TlGaGeF₆ (C2, monoclinic) by r2SCAN meta-GGA -> hull distance 115 meV atom⁻¹, cohesive energy of the solid 3.97 eV atom⁻¹, mass density 4.80 g/cm³, DFT+SOC formation energy -2.383 eV atom⁻¹